Calculated properties

HSE06 predicts that HgMg4STe4 (R3m) has an energy of formation of -0.95 eV per atom.

strained cells' levels (r2SCAN, without spin-orbit coupling) gives Zn2Si2SbAs3 (C2) a holes' deformation potential of 1.5 eV.

r2SCAN+rVV10 gives C14H17N3O4S (P-1) a mean Bader charge (C) of 0.36 e, a mean Bader charge (H) of 0.17 e, a mean Bader charge (O) of -1.18 e, a mean Bader charge (N) of -0.99 e and a mean Bader charge (S) of -0.17 e.

HSE06+BSE predicts that SrB2PtO6 (R-3) (+1% biaxial strain in the (11-20) plane) has an energy of the lowest bright exciton of 3.555 eV.

r2SCAN+rVV10 gives La8GeAs3Te4 (R-3m) a quadrupole coupling size (As) of 8.18 MHz and a highest NQR line (As) of 4.43 MHz.

r2SCAN+rVV10 gives P63/mmc Ru(0001) on R-3c Al2O3(0001), fit 3 (remark: this method failed a lab check: work of separation) a work of separation of 1.29 J/m².

r2SCAN+rVV10 predicts that BaTiTe3 (P6_3/mmc) has a colour CIELAB (L*) of 63, a colour CIELAB (a*) of 2, a colour CIELAB (b*) of -2 and a colour CIELAB (C*) of 3.

r2SCAN gives LaYAl4 (F-43m) an absorption of a small sphere in water (400 to 700 nm) of 13 μm²/μm³ and an absorption of a small sphere in water (700 to 1350 nm) of 3.7 μm²/μm³.

r2SCAN+U gives GaCrTeO6 (P42nm) an energy of formation of -1.84 eV per atom.

r2SCAN gives ZnO(10-10) with a NbNi3 overlayer an interface energy of 0.97 J/m².

r2SCAN gives Cu2PtRuO5 (Cmmm) a volume of 11.5 Å³ per atom.

r2SCAN+rVV10 gives fcc Al(110) on Heusler Co2FeGa(110) a work of separation of 3.43 J/m², a shortest distance across of 2.39 Å and a contact potential of -0.490 eV.